DFT results

r2SCAN run on La3Co2Ga3 intermetallic (space group C2/m, No. 12) finished: compression modulus = 66 GPa
r2SCAN run on yttrium oxyborate (space group Cmc2_1, No. 36) finished: elastic stiffness constant C11 = 271 GPa, elastic stiffness constant C12 = 74.3 GPa, elastic stiffness constant C13 = 104 GPa, elastic stiffness constant C22 = 226 GPa, elastic stiffness constant C23 = 93.9 GPa, elastic stiffness constant C33 = 312 GPa
r2SCAN run on Y(ClO4)3 (space group P6_3/m, No. 176) finished: single-axis rms displacement u_rms (Y, 298 K) = 0.114 Å, single-axis rms displacement u_rms (Cl, 298 K) = 0.121 Å, single-axis rms displacement u_rms (O, 298 K) = 0.164 Å
PBEsol run on barium strontium sulfide BaSr2S3 (space group Immm, No. 71) finished: ε(0) = 13
r2SCAN run on scandium iron silicide Sc2Fe3Si (space group P6_3/mmc, No. 194) finished: calculated band gap = 0.0 eV
HSE06 run on palladium platinum antimonide PdPt2Sb2 (space group R-3m, No. 166), +1% uniaxial strain along [1-100] finished: calculated band gap = 0.0 eV
r2SCAN run on Fe5Ga intermetallic (space group Cmmm, No. 65) finished: average Bader charge of Fe = 0.03 e, average Bader charge of Ga = -0.14 e
BEEF-vdW run on ordered In0.75Ga0.25As0.25Sb0.75 (space group R3m, No. 160), +0.8% biaxial strain in the (10-10) plane finished: total energy per atom referenced to zero strain = 0.908 meV per atom, mean in-plane stress σ∥ (positive = tensile) = 0.556 GPa